Q: What does DFT (r2SCAN) give for the (001) surface of Ba2NbN3 (C2/c) (ending in N over Ba)?
A: The calculated E_gap at the surface is 2.01 eV.

Task: estimate the r²SCAN+rVV10 result for KLaSn₂O₆ (potassium lanthanum tin oxide) (I4̄2m, #121) (+2% biaxial strain in the (001) plane).
Answer: calculated direct gap Eg,dir 2.107 eV

Task: estimate the DFT (r2SCAN) result for BaCaAuSi₃ (barium calcium gold silicide) (Fmmm, #69).
Answer: colour parameter L* 71, a* coordinate in CIELAB color space -4, b* value 0.00 and CIELAB chroma 4

Q: What does DFT (r2SCAN) give for the Mo-Pd-Pt compound MoPdPt₄ (C2/m, #12)?
A: The mean interband ε″ (800–2500 nm) is 71.

Q: What does DFT (r2SCAN) give for Sc₆SbO₁₂ (R3̄, #148)?
A: The mean vibrational frequency is 352 cm⁻¹, the TD derived from the average phonon frequency is 676 K, the maximum phonon gap width Δω_max is 34 cm⁻¹, the ZPE is 65.5 meV/atom and the specific heat capacity at constant volume cV (T = 298 K) is 0.629 J/g·K.

Q: What does DFT (r2SCAN) give for the Zr-Ta-Nb compound ZrTaNb₂ (Fm3̄m, #225)?
A: The real dielectric function ε1(633 nm) is -6.9 and the ε2 at 633 nm is 7.8.

Task: estimate the DFT (r2SCAN) result for Cu2CdSnS4 (Pmn21) (at 300 K).
Answer: frequency at which the normalised accumulated lattice thermal conductivity for 100 nm crystallites reaches 50% 43 cm⁻¹ and frequency at which the normalised accumulated lattice thermal conductivity for 100 nm crystallites reaches 90% 95 cm⁻¹

Q: What does PET-MAD-S 1.6 (machine-learned potential) give for YNbP₂ (yttrium niobium phosphide) (R3̄m, #166)?
A: The frequency of the lowest Γ-point optical mode (negative values denote imaginary frequencies) is 128.6 cm⁻¹.

Task: estimate the DFT (r2SCAN) result for ZnGeF₆ (Fm3̄m, #225).
Answer: bulk modulus B 100 GPa

Task: estimate the DFT (r2SCAN) result for TiCuP₂ (titanium copper phosphide) (P4/nmm, #129).
Answer: atomic volume 13.6 Å^3/atom

Task: estimate the DFT (r2SCAN) result for the Zr-Mn-Fe compound Zr₂MnFe₃ (R3̄m, #166).
Answer: free-carrier plasma frequency 3.05 eV, r.m.s. Fermi speed 3.95 ×10⁵ m/s, ρλ 22.1 ×10⁻¹⁶ Ω m², lowest free-carrier plasma energy 2.93 eV, max. plasma freq. 3.11 eV and product of resistivity and electron mean free path along the most favourable axis 21.2 ×10⁻¹⁶ Ω m²

Q: What does r²SCAN+rVV10 give for Rb2GeOSeS (C2/m)?
A: The Ge-site Vzz is 9.31 ×10²¹ V/m², the ηQ(Ge) is 0.41, the Ge NQCC (absolute value) is 44.1 MHz, the highest zero-field quadrupole resonance frequency of the Ge nuclei is 7.25 MHz, the O-site Vzz is -9.39 ×10²¹ V/m² and the ηQ(O) is 0.88.

Task: estimate the DFT (r2SCAN) result for the V-Cr-Mn compound VCr₄Mn₅ (P4/mmm, #123).
Answer: average spin moment ms per V site including the moments it induces 2.47 μB

Q: What does DFT (r2SCAN) give for Ba₃Bi₂O₈ (barium bismuth oxide) (R3̄m, #166)?
A: The atomic volume is 18.6 Å^3/atom.

Task: estimate the r²SCAN+rVV10 result for the (10-1) surface of CsSbAsS4 (P-1).
Answer: surface energy γ 0.22 J m-2

Task: estimate the DFT (PBEsol) result for SnZnS₂ (tin zinc sulfide) (C2, #5).
Answer: total (electronic + ionic) dielectric constant 18.6

Q: What does DFT (r2SCAN) give for the Mn-Fe compound MnFe₂ (C2/m, #12)?
A: The Mn-site Vzz is -0.57 ×10²¹ V/m², the ηQ(Mn) is 0.95, the Mn NQCC (absolute value) is 4.54 MHz and the highest zero-field quadrupole resonance frequency of the Mn nuclei is 1.21 MHz.

Q: What does DFT (r2SCAN) give for the La-Ag-Zn compound LaAg₂Zn₅ (Immm, #71)?
A: The 3d orbital population per Zn atom (occupied states) is 10 and the occupied Zn 3d band centre relative to EF is -7.44 eV.

Task: estimate the DFT (r2SCAN) result for LaZn₂P₂ (lanthanum zinc phosphide) (P3̄m1, #164).
Answer: shortest Zn–P distance 2.44 Å and shortest La–P distance 3.04 Å

Task: estimate the DFT (r2SCAN) result for La₂CoNi₃P₄ (lanthanum cobalt nickel phosphide) (P4̄m2, #115).
Answer: normalized volume derivative of the magnetic moment, (V/M)(dM/dV) 0.99 and bulk modulus 135 GPa

Q: What does DFT (r2SCAN) give for CoB (cobalt boride) (Pnma, #62)?
A: The thermal pressure coefficient along the a axis at room temperature is 7.4 MPa/K, the thermal pressure coefficient along the b axis at room temperature is 5.8 MPa/K and the compressive thermal stress along c per unit temperature rise in a fixed cell at room temperature is 7.9 MPa/K.

Task: estimate the DFT (r2SCAN) result for Sc₂CoZnC (scandium cobalt zinc carbide) (P4/mmm, #123).
Answer: modulus of rigidity (G) 75.4 GPa, Young modulus 187 GPa, Poisson coefficient 0.24, ρ_calc 4.99 g/cc, bulk modulus 119 GPa and universal anisotropic index 0.86

Task: estimate the MS1 result for MgLa₂HfO₆ (magnesium lanthanum hafnium oxide) (C2/m, #12).
Answer: effective mass of electrons 1.16 m_e

Q: What does hybrid DFT (HSE06) give for interstitial H in CaC2O4 (Pmna)?
A: The trap level Et − Ev (+/0) is 3.28 eV, the trap depth Ec − Et (+/0) is 1.65 eV, the trap level Et − Ev (0/-) is 3.34 eV and the trap depth Ec − Et (0/-) is 1.59 eV.

Q: What does r²SCAN+U give for CaNiPd₃O₈ (calcium nickel palladium oxide) (R3̄m, #166)?
A: The bulk modulus B is 86 GPa.

Q: What does r²SCAN with HSE06 band edges give for Ni5Ga3 on GaN(000-1) (remark: this method failed its lab check)?
A: The Schottky barrier Φn is 1.28 eV and the Schottky barrier Φp is 1.88 eV.

Task: estimate the r²SCAN+rVV10 with HSE06 band edges result for v_Cs in Cs₃Al₂Sb₃ (cesium aluminum antimonide) (P2₁/m, #11) (site 2e at 0.35 0.25 0.94, in the growth that favours it most).
Answer: formation energy (charge 0, Fermi level at VBM) 1.03 eV and formation energy (charge -1, Fermi level at VBM) 1.11 eV

Q: What does DFT (r2SCAN) give for TiGeSi (C2/c)?
A: The average second-order on-site IFC of Ti atoms is 199 N/m, the average second-order on-site IFC of Ge atoms is 139 N/m and the average second-order on-site IFC of Si atoms is 121 N/m.

Task: estimate the DFT (PBEsol) result for Co4Rh5Zn (P4/mmm).
Answer: lattice parameter a 2.634 Å, unit-cell parameter c 17.72 Å, ρ_calc 11.02 g/cc, nearest-neighbor distance averaged over all atoms 2.544 Å, smallest first-neighbour distance of cobalt 2.518 Å and maximum first-shell Co–neighbour separation r_max 2.634 Å

Task: estimate the DFT (r2SCAN) result for the Hf-Ga-Al compound Hf₂GaAl₅ (Pbam, #55).
Answer: 3p orbital population per Al atom (occupied states) 2.1 and occupied Al 3p band centre relative to EF -4.38 eV

Task: estimate the r²SCAN+rVV10 result for I4/mmm Bi2O2Se(103) on Immm RbO(001).
Answer: work of separation 0.40 J m-2, minimum distance across the interface d_min 2.83 Å and interface dipole 2.70 eV

Task: estimate the r²SCAN+rVV10 with HSE06 band edges result for Se_Zn in MgZnSe₂ (magnesium zinc selenide) (I4̄2d, #122) (remark: further charges may be stable).
Answer: no-phonon line energy for hole trapping by the defect in charge state -2 2.04 eV, lattice relaxation energy for hole capture by the -2 charge state 0.51 eV, average phonon energy for hole capture in charge state -2 19 meV, Huang–Rhys factor (lower bound) for hole capture in the -2 charge state 26.6, classical barrier height Eb for nonradiative h⁺ capture at q = -2 1.14 eV and emission maximum assuming radiative hole capture by a center of charge -2 1.53 eV